## LuNi2Ga2 (space group I4/mmm), in the LuNi2Si2 lattice
SCAN results
density of states N(E) averaged over approximately EF ± 0.2 eV: 0.691 states/eV per atom

## AgAl3 (space group Pm-3m)
PBE results
density of states N(E) averaged over approximately EF ± 0.2 eV: 0.341 states/eV per atom
avg. Fermi velocity vF: 12.95 10⁵ m/s